{"compound": "NaGaH4", "space_group": "I41/amd", "method": "r²SCANh", "remark": "the crystal is unstable", "ΔE for H2 release [eV per molecule]": 0.09}